{"formula": "InGeTaO₆", "sg": "P312", "xc": "r2SCAN meta-GGA", "cell volume per atom [Å3/atom]": 11}